| formula | symmetry | method | remark | result |
|---|---|---|---|---|
| S3Sb2 | P2_1/m, #11 | LDA | - | unit-cell volume (10 atoms) 238.5 Å³ |
| vanadium cobalt germanide (VCoGe) | P-43m, #215 | r2SCAN | - | unit-cell volume 169.5 Å³; number of atoms in the cell 12; volume per atom 14.12 Å³ |
| CoNi4Al3 intermetallic | Cmmm, #65 | EAM (force field) | doubtful: it relaxed to a cell whose proportions differ from the given one's by over 8% | unit-cell volume (Z = 2) 185.8 Å³ |
| N4Si2Zr | P2_1/c, #14 | r2SCAN | - | unit-cell volume 610.4 Å³; number of formula units Z 8 |
| nickel oxide (NiO) | I4/m, #87 | PBEsol | - | unit-cell volume 165.6 Å³; number of formula units Z 8 |
| Ag5IO6 | R-3c, #167 | rVV10 | - | unit-cell volume (hexagonal axes) 1026 Å³; number of atoms in the cell 72 |
| BaLa2Ga3Al2 | R-3m | r²SCAN+rVV10 | - | unit-cell volume (hexagonal axes) 1344 Å³; number of formula units Z 6 |
| strontium scandium niobium selenide (Sr4ScNbSe8) | C2/m, #12 | PET-MAD-S 1.6 (machine-learned potential) | - | unit-cell volume 808.0 Å³; number of formula units Z 2; volume per atom 28.86 Å³ |
| Zr3Co8Al intermetallic | R3m, #160 | PBE | - | unit-cell volume (hexagonal axes, Z = 3) 480.0 Å³ |
| ClHSSr | P6_3mc, #186 | r2SCAN | doubtful: it relaxed to a cell whose proportions differ from the given one's by over 8% | unit-cell volume 215.2 Å³; number of atoms in the cell 8 |
| thallium copper gallium fluoride (TlCuGaF6) | C2, #5 | r2SCAN | - | unit-cell volume 290.0 Å³; number of formula units Z 2; volume per atom 16.11 Å³ |
| lanthanum ruthenium tin silicide (LaRuSnSi) | P2_1/m, #11 | PBEsol | - | unit-cell volume (8 atoms) 169.5 Å³ |
| iron oxide (Fe23O25) | P-1, #2 | r²SCAN+U | - | unit-cell volume 496.3 Å³; number of atoms in the cell 48; volume per atom 10.34 Å³ |
| Al4AsGa8PSb10 | Cm, #8 | PET-OMAD-S (machine-learned potential) | - | unit-cell volume 1320 Å³; number of atoms in the cell 48 |
| barium vanadium selenide (Ba2V2Se5) | P-1, #2 | r2SCAN | - | unit-cell volume (Z = 8) 2012 Å³ |
| Lu2WO6 | C2/c | HSE06 | - | unit-cell volume 447.1 Å³; number of formula units Z 4 |